DFT (r2SCAN) gives Zr2NiSb2 in P63/mmc a plasma frequency ω_p of 2.11 eV, a v_F,rms of 4.02 ×10⁵ m/s, a ρ_0 × λ of 47.7 ×10⁻¹⁶ Ω m², a minimum plasma energy ħω_p of 1.81 eV, a ħω_p (max) of 2.60 eV and a resistivity scaling figure of merit ρλ for the best axis of 32.8 ×10⁻¹⁶ Ω m².
HSE06+SOC predicts that holes in (NH4)2NaGaF6 in Fm-3m (remark: The holes are so heavy that they may hop rather than move in bands, which the calculation assumes) has a max. power factor/τ (T = 300 K) of 20 ×10¹⁰ W/(m K² s), a max. power factor/τ (T = 600 K) of 21 ×10¹⁰ W/(m K² s) and a max. power factor/τ (T = 900 K) of 20 ×10¹⁰ W/(m K² s).
DFT (r2SCAN) gives ZrVCu₂Ge₄ in P4mm a site-resolved magnetic moment (V) of 0.14 Bohr magnetons.
DFT (r2SCAN) predicts that SrAg₂SiS₃Se in P1 has a low-frequency dielectric constant of 13.0.